With r2SCAN, we obtain for tetragonal Mo1 Ti2 (I4/mmm) a mean field temperature of 168 K and a Curie Weiss temperature of 168 K. With r2SCAN+U, we obtain for Ba2FeV2O8(OH) (P21/m) a mean field temperature of 49 K, a Curie Weiss temperature of -62 K, a magnon bandwidth of 4.4 meV and a fastest magnon speed of 2.0 km/s. With r2SCAN+U, we obtain for CdNiGa4O8 (R3m) a mean field temperature of 13 K and a Curie Weiss temperature of -29 K. Calculations on Pb2Cu(PO4)2 (C2/m) with r2SCAN+U yield a mean field temperature of 45 K, a Curie Weiss temperature of -46 K, a magnon bandwidth of 23 meV and a fastest magnon speed of 18 km/s. With r2SCAN+U+rVV10, we obtain for triclinic Cs1 Fe2 I8 Mg1 (P1) a mean field temperature of 19 K, a Curie Weiss temperature of -42 K, a magnon bandwidth of 3.6 meV and a fastest magnon speed of 1.3 km/s. Calculations on TiBi (P63/mmc) with r2SCAN (remark: The state that began with all its spins parallel has lost its moments, and lies 12 meV per spin above this order in r2SCAN, which is far less than parallel spins do in the model. So its spins don't follow the model, and none of these values can be relied on) yield a mean field temperature of 142 K, a Curie Weiss temperature of -120 K and a magnon bandwidth of 179 meV. Calculations on orthorhombic Cu3 O5 Sr2 (Cmmm) with r2SCAN yield a mean field temperature of 437 K, a Curie Weiss temperature of -302 K, a magnon bandwidth of 494 meV and a fastest magnon speed of 200 km/s.